When AgScTe2 [R-3m] (temperature: 600, bands: hse06, doping: 19) is calculated with Boltzmann transport at a constant relaxation time (r2SCAN's bands fitted to HSE06's, with spin-orbit coupling), the Seebeck coefficient at 600 K and an electron concentration of 10¹⁹ cm⁻³ in the constant relaxation time approximation is -466 uV/K, the conductivity effective mass m*<sub>c</sub> for 10¹⁹ cm⁻³ n-type doping at 600 K is 0.81 mₑ, the Fermi surface complexity factor at an electron concentration of 10¹⁹ cm⁻³ and 600 K is 3.5, the n-type PF_max (600 K, τ = 10 fs) is 42.4 μW/(cm K²), the best-axis power factor S²σ at optimal electron doping at 600 K for a relaxation time of 10 fs is 55.2 μW/(cm K²) and the ratio of the maximum n-type power factor along the best axis to the worst-axis power factor at the same carrier concentration and 600 K is 2.7.